Computed values

Task: estimate the r²SCAN+rVV10 result for CuAs3O8 (space group C2/m, no. 12).
Answer: formation enthalpy -1.12 eV atom⁻¹

Q: What does r²SCAN+rVV10 give for amorphous Al–Ba–O–N (27.7 at.% Al, 17.7 at.% Ba, 45.3 at.% O and 9.3 at.% N) (remark: a learned potential made the glass)?
A: The harmonic specific heat at 100 K is 0.198 J/g·K, the harmonic specific heat at 150 K is 0.283 J/g·K, the harmonic specific heat at 200 K is 0.353 J/g·K, the harmonic specific heat at 250 K is 0.407 J/g·K, the harmonic specific heat at 300 K is 0.449 J/g·K and the harmonic specific heat at 400 K is 0.506 J/g·K.

Q: What does r²SCAN + spin-orbit coupling give for Ba2CaP2 (space group P2_1/c, no. 14)?
A: The energy separation of the spin-split valence bands is 0.00 meV, the VB spin-splitting coefficient α is 0.00 eV Å, the CB spin splitting is 0.00 meV and the linear spin-splitting coefficient of the conduction band is 0.00 eV Å.

Task: estimate the r²SCAN+rVV10 result for CuGaSe2(110) on AlGaAs2(112) [zincblende (110)], coincidence cell 2.
Answer: W_sep 1.44 J/m², minimum atom–atom separation across the interface 2.34 Å and interfacial dipole 0.06 eV

Task: estimate the r2SCAN result for Rb2TiSi6O15 (space group Cc).
Answer: bulk modulus 41 GPa

Task: estimate the r²SCAN+rVV10 result for Fr2PtSb (space group Amm2, no. 38).
Answer: Pt 5d PDOS at E_F (states/eV/Pt atom) 0.34, Sb 5s PDOS at E_F (states/eV/Sb atom) 0.003 and Sb 5p PDOS at E_F (states/eV/Sb atom) 0.57

Q: What does r²SCAN + spin-orbit coupling give for electron transport in Cr2ZrO8 (space group P-3m1, no. 164)?
A: The Seebeck coefficient (1e+18 cm⁻³ doping, 900 K) is -765 μV K⁻¹, the Seebeck coefficient (1e+19 cm⁻³ doping, 900 K) is -567 μV K⁻¹, the Seebeck coefficient (1e+20 cm⁻³ doping, 900 K) is -370 μV K⁻¹ and the Seebeck coefficient (1e+21 cm⁻³ doping, 900 K) is -180 μV K⁻¹.

Task: estimate the HSE06 result for CuSnF6 (space group P-1, no. 2).
Answer: min. optical phonon freq. at Γ (imag. as negative) 78.36 cm-1

Q: What does r²SCAN+rVV10 give for Ca6AuSb2 (space group P-62m, no. 189)?
A: The C11 is 74.4 GPa, the C12 is 25.2 GPa, the C13 is 25.3 GPa, the C33 is 70.2 GPa and the C44 is 31.5 GPa.

Q: What does r2SCAN give for TlSeO3 (space group P21/c)?
A: The electron effective mass m* is 1.10 m_e.

Q: What does r²SCAN with HSE06 band edges give for antisite Ag on the In sublattice in Ag2InGaS4 (space group I-4, no. 82) (growth conditions most conducive to defect formation)?
A: The formation energy (charge -2, Fermi level at VBM) is 3.19 eV.

Task: estimate the r²SCAN+rVV10 result for Na2PuBr6 (space group Pnnm, no. 58).
Answer: ΔE_hull 0.0 meV per atom, atomisation energy per atom 3.33 eV atom⁻¹, crystal density 4.44 g cm⁻³ and formation energy per atom including spin-orbit coupling -1.689 eV atom⁻¹